First-principles data

Within r2SCAN+rVV10, PCl5 (C2/m) is found to have a d_NN(P–Cl) of 1.96 Å and a shortest Cl–Cl bond length of 3.11 Å.
Within r2SCAN+rVV10, Ba2PCl (R-3m) is found to have a Ba root mean square displacement (1D RMSD) at 298 K of 0.111 Å, a P root mean square displacement (1D RMSD) at 298 K of 0.113 Å and a Cl root mean square displacement (1D RMSD) at 298 K of 0.143 Å.
Tl3Br7F (Cm) was studied in r2SCAN+rVV10, where its exfoliation energy equals 11.1 meV/Å², its energy cost per atom of exfoliating a layer equals 55 meV atom⁻¹, its interlayer binding energy for an energetically more favourable stacking equals 11.5 meV/Å², its N(E_F) of the monolayer equals 0.26 per eV per atom and its vacuum potential jump across the isolated layer equals 0.10 eV.
Within vdW-DF3-opt1, Ag2MgSiS4 (I-42m) (remark: doubtful) is found to have a directionally averaged hole effective mass (harmonic mean) of 1.065 m_e.